formula, symmetry, theory, result
NiPtCuIn, F-43m, r²SCAN, plasma frequency 6.32 eV; √⟨v_F²⟩ 6.47 ×10⁵ m/s; figure of merit ρ_0λ 8.46 ×10⁻¹⁶ Ω m²
YMgAgCd, #216, r²SCAN, plasma frequency 5.04 eV; √⟨v_F²⟩ 6.87 ×10⁵ m/s; figure of merit ρ_0λ 14.0 ×10⁻¹⁶ Ω m²
Ru2RhAl3, P4/mmm, r²SCAN, "plasma frequency 6.42 eV; √⟨v_F²⟩ 5.94 ×10⁵ m/s; figure of merit ρ_0λ 8.28 ×10⁻¹⁶ Ω m²; ħω_p,min 5.77 eV; largest principal value of ω_p 6.72 eV; ρλ product along the best axis 7.45 ×10⁻¹⁶ Ω m²"
Mg8NiAg2, C2/m, r²SCAN, "plasma frequency 5.84 eV; √⟨v_F²⟩ 8.41 ×10⁵ m/s; figure of merit ρ_0λ 12.9 ×10⁻¹⁶ Ω m²; ħω_p,min 5.09 eV; largest principal value of ω_p 6.20 eV; ρλ product along the best axis 11.8 ×10⁻¹⁶ Ω m²"